Computed values

| Formula | Symmetry | Theory | Remark | Result |
|---|---|---|---|---|
| Y-Ir-In compound Y4IrIn | F-43m | r2SCAN | - | phonon contribution to the Helmholtz free energy (T = 50 K) 20 meV per atom; phonon contribution to the Helmholtz free energy (T = 100 K) 14 meV per atom; phonon contribution to the Helmholtz free energy (T = 200 K) -13 meV per atom; phonon contribution to the Helmholtz free energy (T = 298 K) -51 meV per atom; phonon contribution to the Helmholtz free energy (T = 600 K) -213 meV per atom; phonon contribution to the Helmholtz free energy (T = 1000 K) -488 meV per atom |
| RaNiAtO6 | C2 | HSE06 | - | theoretical direct band gap 2.12 eV; theoretical band gap with SOC 2.11 eV |
| UAsS | P4/nmm | r2SCAN | - | CIE L* 67; CIELAB a* 11; yellowness (b*) 6; CIELAB chroma C* 12 |
| Nb-Mn-Pd compound NbMn2Pd9 | P4/mmm | r2SCAN | metallic, and in good metals electrons carry most of the heat | K/μ 2.57; longitudinal elastic wave velocity (vl) 4.97 km s⁻¹; transverse sound velocity 2.52 km s⁻¹; Debye velocity 2.82 km s⁻¹; TD 340 K; κph,min 0.91 W m-1 K-1 |
| amorphous Ge-S-Te-Se (23 at.% S, 22 at.% Te and 11 at.% Se, balance Ge) | - | r2SCAN+rVV10 | a learned potential made the glass | density d 4.54 g/cm^3 |
| Mg-Zr-Nb compound MgZr2Nb | P4/mmm | r2SCAN | - | shear modulus 31.8 GPa; Young's modulus 84.1 GPa; Poisson ratio (ν) 0.32; ρ_calc 5.81 g/cm^3; K 75.7 GPa |
| AsP4 | Cmc21 | HSEsol | - | high-frequency dielectric constant ε∞ 7.21; lowest Γ-point optical vibrational wavenumber 25 cm^-1; frequency of the highest optical mode at the Γ point (LO–TO splitting included) 499 cm^-1 |
| Zr-Cu compound Zr2Cu3 | P4/nmm | r2SCAN | - | electron count per formula unit in the interstitial region 0.15 |
| Rb2CuBrCl3 | Aea2 | r2SCAN+U+rVV10 | - | Curie point 19 K; molecular-field ordering temperature 44 K; θCW 44 K; magnon energy bandwidth 46 meV |
| Ca3InN3 | P63/m | r2SCAN | - | me* (∥ ab) 0.22 mₑ; electron effective mass along [001] 0.33 mₑ |
| ScGeTe3 | P-31m | DD-r2SCANH | - | theoretical Eg (direct) 1.618 eV |
| rubidium lithium lead chloride (RbLiPb2Cl6) | R3 | r2SCAN+rVV10 shifted to the HSE06 gap | - | absorption threshold for vertical transitions at α = 1 μm⁻¹ 4.32 eV; theoretical E_onset − Eg 0.14 eV; absorption threshold for vertical transitions at α = 10 μm⁻¹ 4.53 eV; optical absorption coefficient for vertical transitions at a wavelength of 589 nm 0.00 per μm; theoretical maximum power conversion efficiency of a 0.5 μm thick solar cell from direct absorption 0.0 % |